First-principles data

compound & symmetry & theory & result \\
\hline
Sc2Y2AlN5 & R3m & DFT-PBEsol & conventional cell volume (hexagonal axes, Z = 3) 355.3 Å³ \\
BiSbSe$_2$Cl$_2$ & Pm & rVV10 & conventional cell volume (6 atoms) 178.1 Å³ \\
GeZnO$_2$ & Pmn2$_1$ & MACE-MPA-0 (machine-learned potential) & conventional cell volume 125.9 Å³; number of formula units Z 2 \\
CuN$_4$H$_{12}$I$_4$ & C2/m & r²SCAN+U+rVV10 & conventional cell volume 627.5 Å³; number of atoms in the cell 42 \\